## tetragonal Al1 Fe2 Ni5 (space group #139)
r2SCAN results
unit-cell volume (16 atoms): 177.3 Å³

## cubic Os2 Ta1 Zn1 (space group #225)
r2SCAN results
unit-cell volume (Z = 4): 237.1 Å³

## monoclinic C2 Ga1 Li1 N4 (space group #12)
r²SCAN+D4 results
unit-cell volume: 161.4 Å³
number of atoms in the cell: 16

## NbMoCu (space group P4/nmm)
AM05 results
unit-cell volume: 89.09 Å³
number of atoms in the cell: 6
volume per atom: 14.85 Å³